1. tetragonal Hf₂Pd (#139), at the lattice parameters of Hf₂Au: RPBE DOS near EF (about ±0.2 eV) 0.803 states/eV per atom, avg. Fermi velocity vF 3.688 10⁵ m/s